[Boltzmann equation in PET-MAD, on a structure that the potential relaxed and DFT didn't] SiO2 (silicon(IV) oxide) (C2/c), temperature: 600: coherence (tunnelling) conductivity normalised to total κ_L at 600 K (BTE, MLIP force constants) = 26.00 %, four-phonon scattering fraction for heat-carrying phonons at 600 K (BTE, MLIP) = 27.0 %, κ-weighted median phonon MFP (MLIP, BTE, 600 K) = 2.9 nm, a-axis lattice thermal conductivity at 600 K (BTE, machine-learned potential) = 3.49 W/mK, κ_L along b at 600 K (BTE, MLIP) = 2.23 W/mK, c-axis lattice thermal conductivity at 600 K from the Boltzmann transport equation with a machine-learned potential = 3.83 W/mK